First-principles data

Calculations on tetragonal InCu2BS4 (I-4) with PBEsol, with HSE06's band energies yield an acoustic phonon contribution to electron resistivity (to the nearest 5%) of 5 %, an electron momentum scattering time of 67 fs, an electron mobility μe along the most favorable axis, from full electron–phonon matrix elements of 460 cm² V⁻¹ s⁻¹, an abs(S) at ne = 10¹⁸ cm⁻³ (same model) of 290 μV/K, an n-type density-of-states effective mass from HSE06 bands of 0.25 m₀ and an in-plane (basal) mobility of electrons in a uniaxial crystal of 460 cm² V⁻¹ s⁻¹. With PBEsol, with HSE06's band energies, we obtain for calcite-type ScBO3 (R-3c) an acoustic phonon contribution to electron resistivity (to the nearest 5%) of 0.00 %, an electron momentum scattering time of 17 fs, an electron mobility μe along the most favorable axis, from full electron–phonon matrix elements of 21 cm² V⁻¹ s⁻¹, an abs(S) at ne = 10¹⁸ cm⁻³ (same model) of 580 μV/K, an n-type density-of-states effective mass from HSE06 bands of 2.95 m₀ and an in-plane (basal) mobility of electrons in a uniaxial crystal of 21 cm² V⁻¹ s⁻¹.